hexagonal Ga3 Pd1 U2 [P6_3/mmc] was studied in r2SCAN, where its elongation at peak tensile stress equals 12 % and its σ_ideal (tension ∥ c) equals 11.89 GPa.